Within r²SCAN, the (101̄1) facet of zirconium aluminum oxide Zr₁₀Al₆O [P3̄1m, #162] (half a layer of Zr₂O termination above Al) is found to have an outer atoms move out from slab middle (Zr) of -0.37 Å and an outer atoms move out from slab middle (O) of -0.37 Å.
The (0 1 1) facet of Ca-Mg-Rh compound CaMg₂Rh [Pnma, #62] (CaMg termination above Rh) was studied in r²SCAN, where its outer atoms move out from slab middle (Mg) equals -0.10 Å and its outer atoms move out from slab middle (Ca) equals -0.03 Å.
Within r²SCAN, the AuCu3-type YbSn₃(1 1 0) surface (half a layer of YbSn termination above 2 Sn) is found to have an outer atoms move out from slab middle (Yb) of -0.34 Å and an outer atoms move out from slab middle (Sn) of -0.25 Å.
The (1 0 0) facet of tantalum vanadium oxide Ta₉VO₂₅ [I4̄, #82] (O termination above Ta (out of TaO), O (out of TaO₂), half a layer of O, TaO (out of TaO₂), O (out of TaO) and O) was studied in r²SCAN, where its outer atoms move out from slab middle (O) equals 0.26 Å.
The (1 1 0) facet of Nb-Be compound NbBe₁₂ [I4/mmm, #139] (half a layer of Be termination above 2 Be and 2 Be) was studied in r²SCAN, where its outer atoms move out from slab middle (Be) equals -0.09 Å.
the In₆SbO₁₂(213̄4) surface [R3̄, #148] (InO₃ termination above In₄SbO₆) was studied in r²SCAN, where its outer atoms move out from slab middle (In) equals -0.19 Å.
the Ag₆SbF₁₂(112̄0) surface [R3̄, #148] (AgF termination above AgF and 2 F) was studied in r²SCAN, where its outer atoms move out from slab middle (F) equals -0.22 Å and its outer atoms move out from slab middle (Ag) equals -1.14 Å.
The (0001) facet of Co-Ga-Sn compound Co₂Ga₂Sn [P3̄m1, #164] (Ga termination above Co) was studied in r²SCAN, where its outer atoms move out from slab middle (Ga) equals -0.04 Å.
The (101̄1) facet of Zr-Pt compound Zr₅Pt₃ [P6₃/mcm, #193] (half a layer of ZrPt termination above Zr) was studied in r²SCAN, where its outer atoms move out from slab middle (Pt) equals -0.30 Å and its outer atoms move out from slab middle (Zr) equals -0.40 Å.
Within r²SCAN+U, the CaCo(CO₃)₂(011̄2) surface [R3̄, #148] (half a layer of O termination above C, O, half a layer of O and CaCo) is found to have an outer atoms move out from slab middle (O) of -1.69 Å.
Within r²SCAN, the tetragonal spinel Cu₂GeO₄(1 1 2) surface (half a layer of O termination above half a layer of Cu, half a layer of O and O) is found to have an outer atoms move out from slab middle (O) of -0.10 Å.
Within r²SCAN, the (3 1 0) facet of molybdenum arsenide Mo₅As₄ [I4/m, #87] (As termination above Mo, As and Mo) is found to have an outer atoms move out from slab middle (As) of 0.20 Å.
Within r²SCAN, the (0 1 0) facet of barium phosphide BaP₁₀ [Cmc2₁, #36] (BaP termination above 2 P) is found to have an outer atoms move out from slab middle (P) of 0.00 Å and an outer atoms move out from slab middle (Ba) of -0.33 Å.
Within r²SCAN, the distrontium divanadate(1 0 0) surface [P1̄, #2] (O termination above O and O) is found to have an outer atoms move out from slab middle (O) of -0.12 Å.
The (0001) surface of Pd25Ge9 [P-3] (ending in half a plane of Pd over 3 Pd) was studied in r²SCAN, where its outer atoms move out from slab middle (Pd) equals -0.26 Å.
The (1 0 1) facet of Ta-Co-Ga compound TaCo₄Ga₃ [I4/mmm, #139] (half a layer of Ga termination above Co, Ga, Co and Ta) was studied in r²SCAN, where its outer atoms move out from slab middle (Ga) equals -0.19 Å.